First-principles data

Ag3Bi2CsK2 (space group R-3m); r2SCAN+rVV10; E_hull: 0.0 meV atom⁻¹; cohesive energy per atom: 2.49 eV/atom; density: 6.03 g/cm³; ΔE_f with SOC: -0.325 eV/atom